DFT results

1. Ni3Sn-type Al3Ce: r²SCAN intraband plasma frequency 2.75 eV, rms Fermi velocity ⟨v_F²⟩^(1/2) 2.80 ×10⁵ m/s, interconnect figure of merit ρλ 21.7 ×10⁻¹⁶ Ω m², lowest Drude plasma frequency 2.11 eV, ħω_p (max) 3.71 eV, ρλ product along the best axis 13.6 ×10⁻¹⁶ Ω m² [measured: Al3Ce (phase not stated): plasma energy = 4 eV (10 K, Drude, unrenormalised, above coherence temperature, optical conductivity)]